Compound & Space group & Functional & net spin magnetisation including spin-orbit coupling [μB per formula unit] \\
\hline
Bi₁₇W₃O₃₃ & P1, no. 1 & r2SCAN+U & 0.96 \\
Ba4GaSn3 & Pmm2 & r2SCAN meta-GGA & 0.45 \\
Ba5Sr2Au4 & C2/m & r2SCAN meta-GGA & 0.39 \\
CaSn₂F₁₁ & Ibam, no. 72 & r2SCAN meta-GGA & 1.00 \\